Crystal  Symmetry  Theory  Result  expt.
PtPdTa  #40  DFT (r2SCAN)  energy above the convex hull 0.0 meV/atom; cohesive energy of the solid 6.58 eV per atom; electronic density of states at the Fermi level N(E_F) 0.38 per eV per atom; bare linear specific-heat coefficient γ_b 2.67 mJ/(mol K²); D_calc 16.73 g/cm³; formation enthalpy with spin-orbit coupling -0.657 eV per atom  -
Sn₃Pd₁₂Te  #123  DFT (r2SCAN)  energy above the convex hull 30 meV/atom; cohesive energy of the solid 4.24 eV per atom; electronic density of states at the Fermi level N(E_F) 0.31 per eV per atom; bare linear specific-heat coefficient γ_b 11.8 mJ/(mol K²); D_calc 11.27 g/cm³; formation enthalpy with spin-orbit coupling -0.408 eV per atom  -
Cu₂Ni₃La  #191  DFT (r2SCAN)  energy above the convex hull 1 meV/atom; cohesive energy of the solid 4.50 eV per atom; electronic density of states at the Fermi level N(E_F) 0.56 per eV per atom; bare linear specific-heat coefficient γ_b 7.98 mJ/(mol K²); D_calc 8.47 g/cm³  Sommerfeld coefficient 16.14 mJ/(mol K²) (Haucke compound, polycrystal, low-temperature calorimetry)
MnCdCu₂S₄  #121  DFT (r2SCAN)  energy above the convex hull 38 meV/atom; cohesive energy of the solid 3.58 eV per atom; electronic density of states at the Fermi level N(E_F) 0.36 per eV per atom; bare linear specific-heat coefficient γ_b 6.80 mJ/(mol K²); D_calc 4.44 g/cm³  -
Al₃Ag₁₃  #38  DFT (r2SCAN)  energy above the convex hull 35 meV/atom; cohesive energy of the solid 3.03 eV per atom; electronic density of states at the Fermi level N(E_F) 0.29 per eV per atom; bare linear specific-heat coefficient γ_b 11.0 mJ/(mol K²); D_calc 9.14 g/cm³  -
Mg2In3Bi4  C2/m  r2SCAN+rVV10  energy above the convex hull 127 meV/atom; cohesive energy of the solid 2.43 eV per atom; electronic density of states at the Fermi level N(E_F) 0.32 per eV per atom; bare linear specific-heat coefficient γ_b 6.75 mJ/(mol K²); D_calc 7.89 g/cm³; formation enthalpy with spin-orbit coupling -0.014 eV per atom  -
Ti3NiIr2In2Al  Amm2  DFT (r2SCAN)  energy above the convex hull 31 meV/atom; cohesive energy of the solid 5.26 eV per atom; electronic density of states at the Fermi level N(E_F) 0.20 per eV per atom; bare linear specific-heat coefficient γ_b 4.14 mJ/(mol K²); D_calc 9.79 g/cm³; formation enthalpy with spin-orbit coupling -0.664 eV per atom  -
La3NiGa2  Pnma  DFT (r2SCAN)  energy above the convex hull 23 meV/atom; cohesive energy of the solid 4.23 eV per atom; electronic density of states at the Fermi level N(E_F) 0.72 per eV per atom; bare linear specific-heat coefficient γ_b 10.20 mJ/(mol K²); D_calc 6.41 g/cm³  -
MnPt2Zn8  Immm  DFT (r2SCAN)  energy above the convex hull 42 meV/atom; cohesive energy of the solid 2.72 eV per atom; electronic density of states at the Fermi level N(E_F) 0.27 per eV per atom; bare linear specific-heat coefficient γ_b 7.0 mJ/(mol K²); D_calc 10.07 g/cm³; formation enthalpy with spin-orbit coupling -0.310 eV per atom  -
Sn₂Ni₂Th  #129  DFT (r2SCAN)  energy above the convex hull 0.0 meV/atom; cohesive energy of the solid 4.88 eV per atom; electronic density of states at the Fermi level N(E_F) 0.45 per eV per atom; bare linear specific-heat coefficient γ_b 5.30 mJ/(mol K²); D_calc 9.90 g/cm³; formation enthalpy with spin-orbit coupling -0.529 eV per atom  -
Sc₄AsSe₂  #63  DFT (r2SCAN)  energy above the convex hull 86 meV/atom; cohesive energy of the solid 4.88 eV per atom; electronic density of states at the Fermi level N(E_F) 0.67 per eV per atom; bare linear specific-heat coefficient γ_b 10.99 mJ/(mol K²); D_calc 4.67 g/cm³  -
AuLa₂  #36  DFT (r2SCAN)  energy above the convex hull 28 meV/atom; cohesive energy of the solid 4.36 eV per atom; electronic density of states at the Fermi level N(E_F) 0.92 per eV per atom; bare linear specific-heat coefficient γ_b 6.54 mJ/(mol K²); D_calc 8.16 g/cm³; formation enthalpy with spin-orbit coupling -0.625 eV per atom  -